Ti₄Hf₃K₅Te₁₄ (space group P3̄m1) | r2SCAN meta-GGA | unit cell volume (Z = 1) 811.5 Å³
Cd₂Tl₂Te₃ (space group Pnnm) | r2SCAN meta-GGA | unit cell volume 484.5 Å³ | number of atoms in the cell 14 | volume per atom 34.61 Å³
Al3SbP2 (space group Cc) | MACE-MPA-0+D3(BJ) (machine-learned potential) | unit cell volume 542.3 Å³ | number of formula units Z 4 | volume per atom 22.60 Å³
Zn₂TeSe (space group P4̄m2) | DFT (PBE) | unit cell volume (4 atoms) 107.0 Å³ | volume per atom 26.74 Å³
chrysoberyl (beryllium aluminate) | SCAN | unit cell volume 226.2 Å³ | number of atoms in the cell 28
pyrite-type tin dioxide | DFT (PBEsol) | unit cell volume (12 atoms) 133.7 Å³ | volume per atom 11.14 Å³
half-Heusler RhScTe | DFT (PBE) | unit cell volume (Z = 4) 251.4 Å³
Fe₅B₂Si (space group I4/mcm) | r2SCAN meta-GGA (remark: doubtful) | unit cell volume (Z = 4) 315.9 Å³
Zr₂Sc₂Se₃S₃ (space group Pm) | r2SCAN meta-GGA | unit cell volume 231.6 Å³ | number of formula units Z 1
fcc titanium | r2SCAN meta-GGA | unit cell volume (4 atoms) 69.49 Å³ | volume per atom 17.37 Å³
V₂Se₃SN₆Cl₄ (space group P1) | r²SCAN+D3(BJ) | unit cell volume 302.1 Å³ | number of formula units Z 1
AuCsClF₂ (space group C2/m) | HSE06 hybrid DFT (remark: doubtful: it relaxed to a cell whose proportions differ from the given one's by over 8%) | unit cell volume (20 atoms) 595.9 Å³ | volume per atom 29.80 Å³
Ni₂GeSi (space group Pmc2₁) | OFR2 | unit cell volume 100.2 Å³ | number of formula units Z 2
In₂AgNi (space group P3̄m1) | r2SCAN meta-GGA | unit cell volume 79.81 Å³ | number of atoms in the cell 4
AuZn2 (space group Fm-3m) | WC | unit cell volume 216.6 Å³ | number of formula units Z 4
Co₂GeSi (space group Pmn2₁) | PET-OMat-S (machine-learned potential) | unit cell volume 100.0 Å³ | number of formula units Z 2